Calculated properties

## Sc6PdSi2 (P-62m)
r2SCAN results
400–700 nm absorption cross section per volume of a sphere in water in the small-particle limit: 17 μm²/μm³
700–1350 nm absorption cross section per volume of a sphere in water in the small-particle limit: 6.9 μm²/μm³

## Sr8PtN4 (R-3m)
r²SCAN+rVV10 results
400–700 nm absorption cross section per volume of a sphere in water in the small-particle limit: 14 μm²/μm³
700–1350 nm absorption cross section per volume of a sphere in water in the small-particle limit: 7.2 μm²/μm³

## TiW3B4 (Pmm2)
r2SCAN results
400–700 nm absorption cross section per volume of a sphere in water in the small-particle limit: 14 μm²/μm³
700–1350 nm absorption cross section per volume of a sphere in water in the small-particle limit: 4.6 μm²/μm³

## Co3B (Cmcm)
r2SCAN results
400–700 nm absorption cross section per volume of a sphere in water in the small-particle limit: 15 μm²/μm³
700–1350 nm absorption cross section per volume of a sphere in water in the small-particle limit: 5.0 μm²/μm³

## Sc2TiGaN (P4/mmm)
r2SCAN results
400–700 nm absorption cross section per volume of a sphere in water in the small-particle limit: 12 μm²/μm³
700–1350 nm absorption cross section per volume of a sphere in water in the small-particle limit: 4.6 μm²/μm³

## ordered CuSe0.5S0.5 (I-42d)
r2SCAN results
400–700 nm absorption cross section per volume of a sphere in water in the small-particle limit: 62 μm²/μm³
700–1350 nm absorption cross section per volume of a sphere in water in the small-particle limit: 3.2 μm²/μm³

## LaRh4Ga6 (P-6m2)
r2SCAN results
400–700 nm absorption cross section per volume of a sphere in water in the small-particle limit: 19 μm²/μm³
700–1350 nm absorption cross section per volume of a sphere in water in the small-particle limit: 4.2 μm²/μm³

## TiRhAu2 (P4/nmm)
r2SCAN results
400–700 nm absorption cross section per volume of a sphere in water in the small-particle limit: 8.7 μm²/μm³
700–1350 nm absorption cross section per volume of a sphere in water in the small-particle limit: 3.9 μm²/μm³